First-principles data

tetragonal KNa2CuO2 [I4mm, #107] was studied in an optimally tuned hybrid (PBE-based, with a spin-orbit correction), where its calculated E_g^dir − E_g (optimally tuned hybrid) equals 0.47 eV.